Computed values

chalcopyrite CdSiAs2 (I-42d), (110)-oriented surface | the study of adsorption in HSE06+D4 (starting from r2SCAN's structures) | O* adsorption energy ΔE_ads (hybrid DFT, HSE06+D4) 0.10 eV | S* adsorption energy ΔE_ads (hybrid DFT, HSE06+D4) -0.37 eV | HSE06+D4 adsorption energy difference (O minus S) 0.47 eV